At the isotropic Eliashberg theory in r2SCAN level, ZrHf3O [C2/m] shows a superconducting temperature by isotropic Eliashberg theory of 0.0 K.